Computed values

According to r2SCAN meta-GGA, tetragonal BiMg$_2$Na$_2$P (space group P4mm, no. 99) has a convex hull distance ΔE$_{hull}$ of 46 meV atom⁻¹, an atomisation energy per atom of 2.48 eV per atom, a density of 3.71 g/cc and a SOC-corrected formation energy of -0.594 eV per atom.

At the r²SCAN+rVV10 level, In3AsTe3 (space group Cm) shows a convex hull distance ΔE$_{hull}$ of 9 meV atom⁻¹, an atomisation energy per atom of 3.04 eV per atom, a density of 5.68 g/cc and a SOC-corrected formation energy of -0.392 eV per atom.

According to r²SCAN+rVV10, triclinic C$_8$H$_{11}$N$_3$O$_4$Zn (space group P-1, no. 2) has a convex hull distance ΔE$_{hull}$ of 135 meV atom⁻¹, an atomisation energy per atom of 4.71 eV per atom and a density of 1.86 g/cc.

At the r2SCAN meta-GGA level, Ba3(BO3)2 (space group C2/m) shows a convex hull distance ΔE$_{hull}$ of 32 meV atom⁻¹, an atomisation energy per atom of 6.23 eV per atom and a density of 5.09 g/cc.

At the r²SCAN+rVV10 level, triclinic C$_{15}$H$_{13}$FO$_3$S (space group P-1, no. 2) shows a convex hull distance ΔE$_{hull}$ of 217 meV atom⁻¹, an atomisation energy per atom of 5.05 eV per atom and a density of 1.57 g/cc.

According to r2SCAN meta-GGA, hexagonal EuMnOS (space group P6$_3$mc, no. 186) has a convex hull distance ΔE$_{hull}$ of 0.0 meV atom⁻¹, an atomisation energy per atom of 4.99 eV per atom and a density of 5.62 g/cc.

According to r²SCAN+rVV10, monoclinic CeLi$_2$Rb$_2$Te$_4$ (space group C2/m, no. 12) has a convex hull distance ΔE$_{hull}$ of 17 meV atom⁻¹, an atomisation energy per atom of 3.49 eV per atom, a density of 4.60 g/cc and a SOC-corrected formation energy of -1.348 eV per atom.

At the r²SCAN+U+rVV10 level, CsPbMn2Cl8 (space group P-3) shows a convex hull distance ΔE$_{hull}$ of 108 meV atom⁻¹, a density of 3.53 g/cc and a SOC-corrected formation energy of -1.468 eV per atom.

At the r²SCAN+rVV10 level, rhombohedral ordered MgTe$_{0.75}$Se$_{0.25}$ (space group R3m, no. 160) shows a convex hull distance ΔE$_{hull}$ of 26 meV atom⁻¹, an atomisation energy per atom of 3.30 eV per atom, a density of 3.69 g/cc and a SOC-corrected formation energy of -1.107 eV per atom.

At the r²SCAN+U+rVV10 level, orthorhombic BrClFe (space group Cmc2$_1$, no. 36) shows a convex hull distance ΔE$_{hull}$ of 10 meV atom⁻¹ and a density of 4.02 g/cc.

According to r²SCAN+rVV10, ZnIn2Te3S (space group P1) has a convex hull distance ΔE$_{hull}$ of 42 meV atom⁻¹, an atomisation energy per atom of 3.05 eV per atom, a density of 5.43 g/cc and a SOC-corrected formation energy of -0.531 eV per atom.

According to r²SCAN+U, rhombohedral F$_{12}$Fr$_2$KV$_3$ (space group R-3, no. 148) has a convex hull distance ΔE$_{hull}$ of 0.0 meV atom⁻¹, a density of 4.62 g/cc and a SOC-corrected formation energy of -3.214 eV per atom.

At the r²SCAN+rVV10 level, K5BrCl4 (space group R-3m) shows a convex hull distance ΔE$_{hull}$ of 2 meV atom⁻¹, an atomisation energy per atom of 3.36 eV per atom and a density of 2.22 g/cc.

According to r²SCAN+U, Ra2FeSbO6 (space group Fm-3m) has a convex hull distance ΔE$_{hull}$ of 0.0 meV atom⁻¹, a density of 8.66 g/cc and a SOC-corrected formation energy of -2.308 eV per atom.

At the r2SCAN meta-GGA level, orthorhombic H$_4$NO$_4$RbS (space group Pnma, no. 62) shows a convex hull distance ΔE$_{hull}$ of 4 meV atom⁻¹, an atomisation energy per atom of 3.90 eV per atom and a density of 2.69 g/cc.

According to r²SCAN+rVV10, monoclinic Cl$_2$I$_2$K$_6$S (space group C2/m, no. 12) has a convex hull distance ΔE$_{hull}$ of 59 meV atom⁻¹, an atomisation energy per atom of 3.02 eV per atom, a density of 2.24 g/cc and a SOC-corrected formation energy of -1.729 eV per atom.

At the r²SCAN+rVV10 level, monoclinic C$_{11}$H$_9$N$_3$O$_4$ (space group P2$_1$/m, no. 11) shows a convex hull distance ΔE$_{hull}$ of 232 meV atom⁻¹, an atomisation energy per atom of 5.17 eV per atom and a density of 1.64 g/cc.

At the r²SCAN+rVV10 level, rhombohedral BSe (space group R3m, no. 160) shows a convex hull distance ΔE$_{hull}$ of 30 meV atom⁻¹, an atomisation energy per atom of 4.71 eV per atom and a density of 4.58 g/cc.

At the r²SCAN+rVV10 level, Rb2LiBP2 (space group C2/m, #12) shows a convex hull distance ΔE$_{hull}$ of 42 meV atom⁻¹, an atomisation energy per atom of 3.33 eV per atom and a density of 2.64 g/cc.

According to r²SCAN+U, CaMg30VO32 (space group P4/mmm) has a convex hull distance ΔE$_{hull}$ of 20 meV atom⁻¹ and a density of 3.65 g/cc.

At the r2SCAN meta-GGA level, trigonal F$_9$Ga$_2$Tl (space group P321, no. 150) shows a convex hull distance ΔE$_{hull}$ of 25 meV atom⁻¹, an atomisation energy per atom of 3.88 eV per atom, a density of 5.62 g/cc and a SOC-corrected formation energy of -2.567 eV per atom.

According to r2SCAN meta-GGA, tetragonal Cu$_2$F$_{11}$Sr (space group I4/mcm, no. 140) has a convex hull distance ΔE$_{hull}$ of 115 meV atom⁻¹, an atomisation energy per atom of 3.13 eV per atom and a density of 3.35 g/cc.

According to r2SCAN meta-GGA, monoclinic NiS$_3$SnTi (space group P2$_1$/m, no. 11) has a convex hull distance ΔE$_{hull}$ of 96 meV atom⁻¹, an atomisation energy per atom of 4.45 eV per atom, a density of 4.68 g/cc and a SOC-corrected formation energy of -0.870 eV per atom.

According to r²SCAN+U, triclinic CaFeO$_7$P$_2$ (space group P-1, no. 2) has a convex hull distance ΔE$_{hull}$ of 0.0 meV atom⁻¹ and a density of 3.53 g/cc.